DFT results

At the MACE-MPA-0 (machine-learned potential) level, a Cd_Ti center in Ti2Ag (space group I4/mmm) (substituted fraction x = 1/18) shows a substitution energy of 0.65 eV.

At the r²SCAN with HSE06 band edges level, a V_Ba center in Ba2ZnN2 (space group I4/mmm) (defect formation energy minimized over growth conditions) (remark: further charges may be stable) shows a formation energy with the Fermi level at midgap of 3.54 eV.

At the r²SCAN level, Li5AsSe4Br2 (space group Amm2) shows a theoretical EP at the smallest direct gap of 0.00 eV.

At the r²SCAN+rVV10 level, La2CuSbS5 (space group Pnma) shows a ρ_calc of 5.23 g cm⁻³, a decomposition energy (negative if stable) of 54 meV/atom and a cohesive energy per atom of 4.94 eV/atom.

According to r²SCAN, melt-quenched amorphous Ta63Zr37 (remark: a learned potential made the glass) has a volumetric mass density of 12.098 g cm⁻³, an average coordination number of 12.557, an average bond length of 3.075 Å and a ΔE_form of 0.182 eV/atom.

At the GAM level, an In2TeMoO8(010) slab (space group Cmmm) (10.4 Å thin film) (remark: doubtful: it includes the strain energy of another functional's geometry) shows an E_surf of 0.29 J m⁻².

At the r²SCAN level, Te2Se (space group P21/c) shows a magnetic moment of 0.00 μ_B/atom.

At the r²SCAN level, the (10-10) surface of Ga(IO3)3 (space group P63) (ending in O over O, I and O, from the bulk band edges) shows an E_vac − E_CBM of 4.61 eV.

According to r²SCAN+rVV10, alpha-P4S5 has a heat of formation of -0.19 eV/atom. Experiment gives it a formation enthalpy of -72.8 kcal/mol, or -0.351 eV/atom (298 K).

At the r²SCAN level, Y4SnTe4 (space group C2/m) shows a theoretical band gap of 0.00 eV.

According to r²SCAN+rVV10, Ba6Sb2P (space group P21/c) has an E above hull of 58 meV/atom, a cohesive energy per atom of 3.56 eV/atom, a ρ_calc of 4.53 g cm⁻³ and a ΔEf with SOC of -1.060 eV/atom.

According to HSE, a F_O center in glassy La18.18Si18.18O63.64 (mean of the individual site values) (remark: this method missed its lab check; a learned potential made the glass; only 1 of 6 sites gave a value) has an Et − EV, vertical transition 0 → +1 of 4.20 eV and an Ec − E_vert(0→+1) of 1.69 eV.

At the r²SCAN+rVV10 level, ZnFeAl2Te6 (space group P1) shows a volume of 29.7 A^3/atom.

At the r²SCAN level, LuCuAl (space group P-62m) shows a volume-specific absorption cross-section σ_abs/V of a small sphere in H₂O (400–700 nm) of 16 μm²/μm³ and a volume-specific absorption cross-section σ_abs/V of a small sphere in H₂O (700–1350 nm) of 5.8 μm²/μm³.

According to r²SCAN+rVV10, KLaGeS4 (space group P21) has an average Bader charge of K of 0.85 e, an average Bader charge of La of 1.95 e, an average Bader charge of Ge of 1.40 e and an average Bader charge of S of -1.05 e.

At the r²SCAN level, TiNbCu2Ge4 (space group P4mm) shows an electronic DOS at the Fermi energy of 0.20 per eV per atom.